Computed values

Compound	Symmetry	Method	Cell volume [Å³]	Number of atoms in the cell	Volume per atom [Å³]
Ba₄AsP₂	I-42d	r2SCAN+rVV10	936.9	28	33.46